DFT results

compound & space group & theory & result \\
\hline
InAuCuZr$_2$ & Cmmm & MACE-MPA-0 (machine-learned potential) & cell volume V 392.4 Å³; number of formula units Z 4 \\
SnPbCa$_2$O$_6$ & P4/mmm & PBEsol & unit cell volume (10 atoms) 139.0 Å³ \\